{"compound": "ordered Sn₀.₆Ge₀.₄", "space_group": "No. 44", "method": "PBEsol", "K_0 [GPa]": 49}